Simulation summary

Crystal  Space group  Theory  Surface energy of the lowest termination of the easiest face at the C-rich limit [J/m²]  Work function of the lowest termination of the easiest face at the C-rich limit [eV]
rhombohedral Hf₂CN  #166  r2SCAN  1.77  2.68